Computed values

Within r²SCAN, Ba2Pt4ZnGe3 [P-4m2] is found to have a calculated E_g of 0.00 eV.